DFT results

SiO2 in I-4 | r²SCAN | maximum thickness-extensional electromechanical coupling k_t²: 0.3 % | d33,max: 1.9 pC/N | piezoelectric coefficient e33 along the direction of its maximum: 0.10 C/m2 | maximum effective transverse piezoelectric coefficient e31,f: 0.10 C/m2 | maximum longitudinal piezoelectric voltage coefficient: 53.0 mV m/N | maximum piezoelectric energy-harvesting FOM (e31,f)²/(ε_0ε_r): 0.3 GPa